formula  symmetry  method  remark  unit cell volume (8 atoms) [Å³]
H  Pa-3  HSE06+D3  doubtful: two programs disagree under rVV10  84.88